First-principles data

formula & space group & case & method & remark & E_surf [J m-2] \\
\hline
Rh₂TiSi & I4/mmm & (100) face, 3.9 Å film & r²SCAN+SOC & doubtful: it includes the strain energy of another functional's geometry & 2.2 \\